Formula, Theory, Remark, KG electrical resistivity at 300 K [μΩ·cm]
Cu64La23Mg13 glass (at.%), DFT-r2SCAN, a learned potential made the glass, 128